r2SCAN with HSE06 band edges run on AgZn2GaO4 [I-42m], N on O's site, in equilibrium with the phases into which the crystal would decompose (remark: further charges may be stable) finished: E_form at the VBM (q = +1) = 3.82 eV, E_form at the VBM (q = 0) = 4.41 eV, E_form at the VBM (q = -1) = 6.10 eV
r2SCAN run on GaAlN2 [P3m1] finished: mass-specific heat capacity at 300 K = 0.526 J g⁻¹ K⁻¹
r2SCAN run on Zr2Fe2Ge2C [C2/m] finished: first-neighbor distance r(Fe–C) = 1.86 Å, first-neighbor distance r(Fe–Ge) = 2.38 Å, first-neighbor distance r(Zr–C) = 2.42 Å
r2SCAN+D3(BJ) run on SnGe3S2Se6 [Pm] (remark: doubtful: the gap is so narrow that the bands may be crossed or inverted) finished: calculated E_g (direct) = 0.219 eV
r2SCAN+U run on Ba2La2Mn4O11 [Cmmm], T/K = 300 finished: a-axis phonon thermal conductivity κ_ph = 3.8 W m-1 K-1, κ_L,b = 3.6 W m-1 K-1, lattice part of the thermal conductivity along c = 5.1 W m-1 K-1
HSE06 run on Bi3SbAs4 [Pm-3m] finished: calculated E_gap with SO coupling = 0.00 eV
r2SCAN run on Mn2Fe3Ga3 [Pmmm] finished: J_s = 1.52 T, spin polarization at the Fermi level = -21 %
r2SCAN+rVV10 with HSE06 band edges run on PtTe2 on PtSSe finished: conduction band offset ΔE_c (positive if lower in PtSSe) = -0.0635 eV
r2SCAN run on LiGd4AuO8 [Cmmm] finished: mean atomic volume = 13.1 Å³ per atom
r2SCAN run on Ta2Ru3Sn2 [R3m] (remark: signs depend on the cell's orientation) finished: optical-phonon contribution to the Pockels tensor element r33 = -0.68 pm/V, optical-phonon contribution to the Pockels tensor element r51 = 0.68 pm/V, optical-phonon contribution to the Pockels tensor element r13 = 0.10 pm/V, optical-phonon contribution to the Pockels tensor element r22 = 0.24 pm/V
r2SCAN run on Sc5RhIn4 [P4/mmm] finished: magnetic moment = 0.05 μB/atom
r2SCAN+rVV10 run on C21H13BF2N2S [P-1] finished: size of the S NMR quadrupolar coupling C_Q = 31.4 MHz, highest zero-field quadrupole resonance frequency of the S nuclei = 18.1 MHz
PBEsol+DMFT run on Zn2VN3 [Cmc2_1] finished: maximum PM-phase persistent d-shell moment = 0.014 Bohr magnetons, highest instantaneous on-site magnetic moment of the d electrons = 1.566 Bohr magnetons
r2SCAN run on ErNi3Al9 [R32] finished: Er 5d partial density of states at the Fermi level per eV per Er atom = 0.39, Ni 3d partial density of states at the Fermi level per eV per Ni atom = 0.15, Al 3p partial density of states at the Fermi level per eV per Al atom = 0.12
r2SCAN run on EuRu2Si2 [I4/mmm], (101) surface, ending in half a plane of Eu over Ru finished: directionally averaged tensile surface stress = 1.6 N/m
r2SCAN + SOC run on MoO2F2 [Cmcm], holes finished: absolute Seebeck coefficient S(T = 600 K) at doping level N = 1e+18 cm⁻³ = 726 uV/K, absolute Seebeck coefficient S(T = 600 K) at doping level N = 1e+19 cm⁻³ = 528 uV/K, absolute Seebeck coefficient S(T = 600 K) at doping level N = 1e+20 cm⁻³ = 330 uV/K, absolute Seebeck coefficient S(T = 600 K) at doping level N = 1e+21 cm⁻³ = 134 uV/K